r²SCAN+U run on NiIrO3 (P-1, triclinic) finished: unit cell volume = 104.1 Å³, number of atoms in the cell = 10
PET-OMAD-S (machine-learned potential) run on InGa4ScN6 (Cm, monoclinic) finished: unit cell volume (Z = 2) = 298.8 Å³, volume per atom = 12.45 Å³
r²SCAN run on Cs2OsO2Cl4 (I4/mmm, tetragonal) finished: unit cell volume = 524.3 Å³, number of formula units Z = 2
HSE03 run on Sr4Hg3Ga (Pmm2, orthorhombic) finished: unit cell volume (Z = 1) = 269.6 Å³, volume per atom = 33.70 Å³